Simulation summary

r2SCAN meta-GGA predicts that the (0001) surface of A-type Y2O3 [P-3m1] has a surface ionization potential (IP) of 6.58 eV.
DFT (PBEsol) gives a sheet of MoTe2 an ionization potential (IP) of 4.94 eV.
HSE06@PBE predicts that the (11-20) surface of GaAlO3 [R3c] (9.8 Å film) has a surface ionization potential (IP) of 8.40 eV.
DFT (PBEsol) gives YNbO4(100) [P21] (10.2 Å film) a surface ionization potential (IP) of 6.82 eV.
PBEsol+D3(BJ) gives Sr2F3Cl(11-20) [R3m] (4.2 Å film) a surface ionization potential (IP) of 6.43 eV.
DFT-LDA predicts that a sheet of Sb2Se3 has an ionization potential (IP) of 5.27 eV.
r2SCAN meta-GGA predicts that RhOF(010) [Pmn21] has a surface ionization potential (IP) of 5.79 eV.
DFT (PBE) gives Bi2O2S(101) [I4/mmm] (7.4 Å film) a surface ionization potential (IP) of 4.96 eV.